Calculated properties

BEEF-vdW gives Nd2Te3 [Pnma] a unit cell volume (20 atoms) of 671.8 Å³ and a volume per atom of 33.59 Å³.
r²SCAN+rVV10 predicts that PbMgBr4 [P2/c] has a unit cell volume of 355.9 Å³ and a number of atoms in the cell of 12.
LDA gives CsAgF2 [R-3m] a volume of the conventional unit cell (hexagonal axes) of 314.6 Å³ and a number of atoms in the cell of 12.
r2SCAN predicts that Sr2PtAu [#123] has a cell volume (4 atoms) of 104.2 Å³ and a volume per atom of 26.05 Å³.
r2SCAN gives TcPd9As [#47] a unit cell volume of 169.3 Å³, a number of atoms in the cell of 11 and a volume per atom of 15.39 Å³.
MACE-MPA-0 (machine-learned potential) predicts that Ag2AuCu5 [#38] has a volume of the conventional unit cell of 229.5 Å³ and a number of formula units Z of 2.
r2SCAN predicts that BiCuOSe [#129] has a unit cell volume (Z = 2) of 138.6 Å³.
PET-OMat-S (machine-learned potential) gives WSi4C5 [#160] a cell volume V (hexagonal axes) of 329.4 Å³ and a number of formula units Z of 3.
LDA predicts that Hf3N4 [C2/m] has a cell volume V of 176.5 Å³ and a number of atoms in the cell of 14.
r2SCAN predicts that La2Co3Ir [#166] has a conventional cell volume (hexagonal axes) of 298.0 Å³ and a number of formula units Z of 3.
HSE06 predicts that BaSrTiSeS3 [#4] (remark: doubtful: two programs disagree under PBEsol) has a cell volume V (Z = 2) of 397.5 Å³ and a volume per atom of 28.39 Å³.
SevenNet-0+D3(BJ) (machine-learned potential) predicts that Sr2Ca2AsBiO [#107] has a unit cell volume of 369.1 Å³ and a number of formula units Z of 2.